crystal & space group & functional & result \\
\hline
WO$_3$ & P6$_3$cm, No. 185 & r2SCAN & tungsten electric field gradient (V$_{zz}$) 16.2 ×10²¹ V/m²; asymmetry parameter of the electric field gradient at W 0.93 \\
RbNb2PSe10 & Pc & r2SCAN+rVV10 & rubidium electric field gradient (V$_{zz}$) 3.02 ×10²¹ V/m²; asymmetry parameter of the electric field gradient at Rb 0.59; magnitude of the Rb quadrupole coupling constant 9.75 MHz; highest Rb NQR frequency 5.15 MHz; phosphorus electric field gradient (V$_{zz}$) -1.73 ×10²¹ V/m²; asymmetry parameter of the electric field gradient at P 0.81 \\
Hf$_5$Fe$_4$Co & P4/mmm, No. 123 & r2SCAN & cobalt electric field gradient (V$_{zz}$) 1.05 ×10²¹ V/m²; asymmetry parameter of the electric field gradient at Co 0.14; magnitude of the Co quadrupole coupling constant 10.7 MHz; highest Co NQR frequency 2.29 MHz \\
La$_2$PtCuGe$_4$ & Amm2, No. 38 & r2SCAN & copper electric field gradient (V$_{zz}$) -0.77 ×10²¹ V/m²; asymmetry parameter of the electric field gradient at Cu 0.92; magnitude of the Cu quadrupole coupling constant 4.08 MHz; highest Cu NQR frequency 2.31 MHz \\
CrRh$_4$Ir & Cmmm, No. 65 & r2SCAN & chromium electric field gradient (V$_{zz}$) 0.41 ×10²¹ V/m²; asymmetry parameter of the electric field gradient at Cr 0.26; magnitude of the Cr quadrupole coupling constant 1.48 MHz; highest Cr NQR frequency 0.747 MHz \\
Sc$_3$InO & Pm$\bar{3}$m, No. 221 & r2SCAN & scandium electric field gradient (V$_{zz}$) -2.02 ×10²¹ V/m²; asymmetry parameter of the electric field gradient at Sc 0.00; magnitude of the Sc quadrupole coupling constant 10.7 MHz; highest Sc NQR frequency 2.30 MHz; indium electric field gradient (V$_{zz}$) 0.00 ×10²¹ V/m²; oxygen electric field gradient (V$_{zz}$) 0.00 ×10²¹ V/m² \\
Li$_3$Ba$_2$TaN$_4$ & C2/c, No. 15 & r2SCAN & barium electric field gradient (V$_{zz}$) 10.8 ×10²¹ V/m²; asymmetry parameter of the electric field gradient at Ba 0.73; magnitude of the Ba quadrupole coupling constant 61.9 MHz; highest Ba NQR frequency 33.6 MHz; tantalum electric field gradient (V$_{zz}$) 3.59 ×10²¹ V/m²; asymmetry parameter of the electric field gradient at Ta 0.72 \\
C$_9$H$_{10}$N$_4$O$_2$S & P$\bar{1}$, No. 2 & r2SCAN+rVV10 & sulfur electric field gradient (V$_{zz}$) 20.1 ×10²¹ V/m²; asymmetry parameter of the electric field gradient at S 0.99; magnitude of the S quadrupole coupling constant 33.7 MHz; highest S NQR frequency 19.4 MHz \\